Within DFT (r2SCAN), LaCuAu₄Ga₂ in R3̄m, No. 166 is found to have a plasma energy ħω_p of 5.32 eV, a root-mean-square Fermi velocity of 7.93 ×10⁵ m/s, a λ × ρ0 of 14.2 ×10⁻¹⁶ Ω m², an ωp,min of 3.13 eV, a maximum plasma frequency of 6.13 eV and a ρλ product along the best axis of 10.9 ×10⁻¹⁶ Ω m².
Within hybrid DFT (HSE06), NiGeF₆ in R3̄, No. 148 is found to have a computed band gap Eg of 6.38 eV.
In₂CrSnBr₆ in P1̄, No. 2 was studied in r²SCAN+U+rVV10, where its mean atomic volume equals 31.2 Å³/atom.
Within DFT (LDA), MnFe₂MgN in P4/mmm, No. 123 ((001) in-plane biaxial strain of +1%) is found to have a net spin moment of 0.61 μB/atom.
Within r²SCAN+rVV10, K2SrCdSb2 in Pmc21 is found to have a Sb 5p orbital occupancy per atom of 4.8 and an occupied Sb 5p band center relative to the valence band maximum of -1.38 eV.
Sr2CdPuO6 in P21/c was studied in DFT (r2SCAN), where its m*h,b equals 4.5 m₀ and its c-axis hole mass mh,c equals 24 m₀.
Within r²SCAN+rVV10, Ba₂CuAgP₂ in P6̄m2, No. 187 is found to have a computed band gap Eg of 0.00 eV.
kröhnkite-type Na₂Fe(SO₄)₂·2H₂O was studied in r²SCAN+U, where its elastic constant C44 equals 18.8 GPa, its elastic constant C55 equals 34.6 GPa, its elastic constant C66 equals 14.6 GPa, its elastic constant C15 equals -5.9 GPa, its elastic constant C25 equals 1.0 GPa and its elastic constant C35 equals -8.2 GPa.
Within DFT (r2SCAN), NaRa4B3N6 in Im-3m is found to have a mean Bader effective charge QB of Na of 0.88 e, a mean Bader effective charge QB of Ra of 1.53 e, a mean Bader effective charge QB of B of 2.07 e and a mean Bader effective charge QB of N of -2.20 e.
TbPd₂Si₂ in I4/mmm, No. 139 was studied in DFT (r2SCAN), where its rigidity modulus equals 60.1 GPa, its elastic modulus (E) equals 158 GPa, its Poisson coefficient equals 0.32, its ρ equals 8.37 g cm⁻³, its bulk modulus equals 141 GPa and its elastic anisotropy (universal index) equals 0.29.
Electrons in C4H5LiO6 in P21 was studied in HSE06+SOC, where its (PF/τ)_max (300 K) equals 19 ×10¹⁰ W/(m K² s), its (PF/τ)_max (600 K) equals 20 ×10¹⁰ W/(m K² s) and its (PF/τ)_max (900 K) equals 17 ×10¹⁰ W/(m K² s).
Within DFT (r2SCAN), PbHf₂₄Si₇O₆₄ in P4̄2m, No. 111 is found to have a formation energy from the elements of -3.52 eV per atom.
Within r²SCAN+rVV10, the YSi (001) (Cmcm)/Ca₃VN₃ (001) (Cmcm) interface is found to have a closest atomic contact across the interface of 2.40 Å and a dipole-induced potential shift at the interface of 0.605 eV.
Within r²SCAN-L, Nb₃Pd₂ in I4/mmm, No. 139 ((001) in-plane biaxial strain of +3%) is found to have a computed band gap Eg of 0.00 eV.
Within r²SCAN+U, double perovskite Sr₂NiUO₆ is found to have a closest U–O contact distance of 2.08 Å, a closest Ni–O contact distance of 2.09 Å and a closest Sr–O contact distance of 2.53 Å.
Within DFT (r2SCAN), CrPd8Pt2 in C2/m is found to have a Cr 3d orbital occupancy per atom of 4.7, a normalized first moment of the occupied Cr 3d projected density of states about EF of -2.01 eV, a Pd 4d orbital occupancy per atom of 9.3, a normalized first moment of the occupied Pd 4d projected density of states about EF of -2.75 eV, a Pt 5d orbital occupancy per atom of 8.9 and a normalized first moment of the occupied Pt 5d projected density of states about EF of -3.06 eV.
Within r²SCAN+rVV10, NaGa₂PaI₈ in P2/m, No. 10 is found to have an I 5p orbital occupancy per atom of 5.1 and an occupied I 5p band center relative to the valence band maximum of -2.46 eV.
Within DFT (r2SCAN), La4Ti3O12 in P-1 is found to have a splitting of the top two valence bands of 0.00 eV.
Within r²SCAN+D3(BJ), Li₂SnBr₆ in P3̄1m, No. 162 is found to have a computed Eg (direct) of 2.269 eV.
Within DFT (r2SCAN), NaCa2Al2(PO4)2(OH)F4·2H2O in P21/m (at 600 K) is found to have a force from third-order IFCs as % of that from second-order IFCs at classical thermal displacements of 21, a % of heat-carrying phonon scattering from 4ph processes of 13 and a coherence contribution to lattice thermal conductivity in percent of 46.
Li5BiS4 in Immm was studied in DFT (r2SCAN), where its Bi 6s orbital occupancy per atom equals 1.9, its occupied Bi 6s band center relative to the valence band maximum equals -9.84 eV, its Bi 6p orbital occupancy per atom equals 2.2, its S 3p orbital occupancy per atom equals 5.1 and its occupied S 3p band center relative to the valence band maximum equals -2.22 eV.
Within hybrid DFT (HSE06), As on Se's site in CsAsSe2 in Pbca (site 8c at 0.02 0.63 0.72) is found to have a transition level ε(0/+) measured from the VBM of 0.43 eV, a transition level ε(0/+) measured down from the CBM of 1.57 eV, a transition level ε(-/0) measured from the VBM of 0.90 eV and a transition level ε(-/0) measured down from the CBM of 1.10 eV.
Within an independent-particle absorption spectrum (r²SCAN+rVV10, shifted to HSE06's gap), DySF in P4/nmm, No. 129 (remark: 4f levels left out) is found to have a computed optical absorption edge minus bandgap of 0.46 eV, a double refraction for 589 nm light of 0.246 and an index of refraction at 589 nm of 2.43.
Zr₂TiPd₄As₄ in Pm, No. 6 was studied in DFT (r2SCAN), where its mean Bader effective charge QB of Zr equals 1.66 e, its mean Bader effective charge QB of Ti equals 1.51 e, its mean Bader effective charge QB of Pd equals -0.44 e and its mean Bader effective charge QB of As equals -0.77 e.
An O-on-F antisite in L-SbOF was studied in DD-RSH-CAM (remark: further charges may be stable), where its transition level ε(-/+) measured from the VBM equals 1.71 eV and its transition level ε(-/+) measured down from the CBM equals 3.51 eV.
BaPd2Ga3 in Cmcm was studied in DFT (r2SCAN), where its colour parameter L* equals 80, its CIELAB a* (+ red, − green) equals -2, its CIELAB b* (+ yellow, − blue) equals 6 and its CIELAB chroma C* equals 7.
MgPdPtAl in F4̄3m, No. 216 was studied in DFT (r2SCAN), where its position of the reflectivity dip equals 430 nm and its reflectivity at the dip equals 31 %.
Within DFT (r2SCAN), Na₂SnSiO₄(CO₃) in P2₁/m, No. 11 is found to have a formation energy from the elements of -2.13 eV per atom.
A Fe-for-Ni substitution (site 3 of 4) in Sc₂Ni₉Ga in P4/mmm, No. 123 (1 out of 36) was studied in DFT (r2SCAN), where its density of states within about 0.4 eV of the Fermi energy equals 0.599 states/eV per atom, its near-EF spin polarization equals -54.29 %, its total spin moment per cell equals 10.62 Bohr magnetons and its largest on-site spin moment equals 3.022 Bohr magnetons.
Within DFT (r2SCAN), Pt₃Ga₇ in Im3̄m, No. 229 is found to have a bare Drude plasma energy of 4.98 eV, a lowest plasmon energy ħω_pl of 14.89 eV, a plasmonic quality factor −ε1/ε2 at 633 nm of 0.03, a solar energy absorption of an opaque layer of 41 %, a fraction of daylight transmitted by a 10-nm-thick film of 21 % and a mean imaginary part of the interband dielectric function from 800 to 2500 nm of 29.
Sr2CaAl in P4/mmm was studied in DFT (r2SCAN), where its phonon-limited in-plane resistivity ρab at 300 K equals 36.47 μΩ-cm, its phonon-induced electrical resistivity in the c direction at 300 K equals 30.14 μΩ-cm, its e-ph coupling constant equals 0.373 and its average distance an electron travels between collisions at 300 K equals 8.054 nm.
Li₃Sc(BO₃)₂ in P2₁/c, No. 14 (at a temperature of 300 K) was studied in DFT (r2SCAN), where its force from third-order IFCs as % of that from second-order IFCs at classical thermal displacements equals 14, its % of heat-carrying phonon scattering from 4ph processes equals 11 and its coherence contribution to lattice thermal conductivity in percent equals 10.